DFT results

Calculations on the (11-20) surface of UCuGa (P63/mmc) (ending in UCuGa over UCuGa) with DFT-r2SCAN yield a work function of 3.9 eV. With DFT-r2SCAN, we obtain for Cu2InY2 (P4/mbm, tetragonal) a permittivity at 633 nm (ε1) of -3.4 and a permittivity at 633 nm (ε2) of 15. With DFT-r2SCAN, we obtain for CuMnPu2O8 (Cmmm) a net magnetic moment of 0.7 μB/atom. With DFT-r2SCAN, we obtain for Er3FeSi3 (C2/m) a states at the Fermi level of 0.47 per eV per atom. Calculations on O6Pb3W (C2/m, monoclinic) with DFT-HSE06 yield a highest zone-centre vibration of the computed cell of 805.8 cm⁻¹. Calculations on Al5Ca4InSr (P-6m2, hexagonal) with DFT-r2SCAN yield a resistivity times mean free path along worst axis of 28.1 ×10⁻¹⁶ Ω m². With DFT-HSE06, we obtain for Fe5Ir (Cmmm, orthorhombic) a net magnetic moment of 2.6 μB/atom. Calculations on MgO5Zr2 (Cmcm, orthorhombic) with DFT-r2SCAN yield an electron Frohlich coupling of 3.56, an electron polaron binding of 306 meV, an electron polaron mass of 4.9 m_e, a hole Frohlich coupling of 3.95, a hole polaron binding of 350 meV and a mean longitudinal polar phonon of 82 meV.